| formula | space group | case | method | calculated band gap [eV] |
|---|---|---|---|---|
| HfPd2Ag | I4/mmm, #139 | lattice parameters set to HfPd2Cu values | LDA (VWN) | 0.0 |